Crystal & Symmetry & Method & Result \\
\hline
PdPt$_{2}$Ni & Pmmm & SevenNet-l3i5 (machine-learned potential) & unit cell volume (Z = 1) 58.09 Å³ \\
GaAl$_{4}$InP$_{3}$Sb$_{3}$ & Pm & PET-MAD-S 1.6 (machine-learned potential) & volume of the conventional unit cell (12 atoms) 305.1 Å³; volume per atom 25.42 Å³ \\
KC$_{4}$O$_{3}$N$_{2}$H$_{4}$I & P2$_{1}$/c & r²SCAN & conventional cell volume (Z = 4) 871.2 Å³ \\
LiPd$_{2}$Al & P4/mmm & r²SCAN & volume of the unit cell 54.00 Å³; number of formula units Z 1 \\